compound & symmetry & method & result \\
\hline
NH4AgCl3 & P-4m2 & r²SCAN & conventional cell volume 130.4 Å³; number of formula units Z 1; volume per atom 14.49 Å³ \\
IrCu2Al3 & P-3m1 & HSE & conventional cell volume (6 atoms) 79.69 Å³ \\
AlBP2 & P3m1 & PET-MAD-S 1.6 (machine-learned potential) & volume of the unit cell (Z = 1) 63.77 Å³ \\
TaNbGe & Fmmm & HSE & conventional cell volume (24 atoms) 402.7 Å³; volume per atom 16.78 Å³ \\